Formula & Space group & System & Theory & Median phonon mean free path for heat conduction [nm] & Median heat-carrier speed [km s⁻¹] & Thermal-conductivity-weighted median phonon lifetime [ps] \\
\hline
trigonal TiRhBiO$_{6}$ & P312 & at 300 K & r2SCAN & 34 & 2.8 & 11 \\